Simulation summary

The (118) surface of Ni8Al2P in I4/mmm (no spin) was studied in r2SCAN, where its E_surf equals 2.1 J m-2.
Within r2SCAN, orthorhombic Fe4NiAl5 in Pmmm, orthorhombic (remark: metallic, and in good metals electrons carry most of the heat) is found to have a bulk modulus divided by modulus of rigidity of 1.79, a longitudinal acoustic velocity of 6.09 km/s, a shear wave velocity of 3.45 km/s, a Debye sound velocity vD of 3.83 km/s, a θD of 493 K and a theoretical minimum κL of 1.3 W/m·K.
Within r2SCAN, Hg2AlGa3Se4 in Cm is found to have a directionally averaged hole effective mass (harmonic mean) of 0.444 m_0, a Hill-averaged shear modulus GH of 10.88 GPa, an isotropic Young's modulus in the Voigt–Reuss–Hill (VRH) scheme of 27.62 GPa, a largest normal-mode wavenumber at the simulation cell's Brillouin-zone center of 401.6 cm-1, an excess enthalpy over a mechanical mixture of C2/m HgGa2Se2 and C2/m HgAl2Se2 of -6.211 meV atom⁻¹ and a polycrystalline Poisson's ratio ν (Hill average) of 0.269.
cubic YZn(110) on chalcopyrite AgAlTe2(110) was studied in r²SCAN+rVV10, where its shortest interatomic distance across the interface equals 2.45 Å and its interfacial dipole energy equals -0.58 eV.
Within HSE06, orthorhombic Cs4TlInSb4 in Pnma, orthorhombic is found to have a calculated Eg of 1.3 eV.
the monoclinic La2Si2O7(001)/monoclinic CaGa4O7(100) interface was studied in r²SCAN+rVV10 with HSE06 band edges, where its valence band offset of La2Si2O7 with respect to CaGa4O7 equals 0.62 eV and its conduction band offset of La2Si2O7 with respect to CaGa4O7 equals 3.08 eV.
tetragonal HfZrGa6 in P4/mmm, tetragonal was studied in r2SCAN, where its bare Drude plasma energy equals 7.68 eV, its lowest bulk plasmon energy equals 15.17 eV, its Q_LSP (−ε′/ε″) at 633 nm equals 0.49, its solar absorptivity of the opaque material equals 29 %, its daylight transmission at 10 nm thickness equals 24 % and its energy width ΔE of the hyperbolic window equals 0.00 eV.
Within r²SCAN with HSE06 band edges, a vacant O site (Va_O) in monoclinic BaMo3O10 in P21/c, monoclinic (4e (0.11, 0.61, 0.66)) (remark: further charges may be stable) is found to have a double donor level (+2/+1) above Ev of 2.87 eV and a double donor level (+2/+1) below Ec of 0.89 eV.
Within HSE06, Pt substituting for Cu (Pt_Cu) in tetragonal SrCu2Si2 in I4/mmm, tetragonal (site fraction 1/10) is found to have a substitution energy of -1.7 eV.
monoclinic SrReO3 in C2/m, monoclinic was studied in r2SCAN, where its enthalpy of formation equals -2.4 eV/atom.
Mg2NiO3 in P-3m1 was studied in r²SCAN+U, where its on-site magnetic moment m_Ni equals 1.69 μ_B.
monoclinic Ca2Zn2Sb3 in C2/m, monoclinic was studied in r²SCAN+rVV10 shifted to the HSE06 gap, where its calculated E_onset − Eg equals 0.40 eV, its threshold energy for direct absorption of 10 per micrometer equals 1.42 eV, its linear absorption coefficient (direct transitions, 589 nm) equals 18 per μm and its ideal solar cell efficiency for a 0.5 μm thick absorber with direct absorption only equals 12.2 %.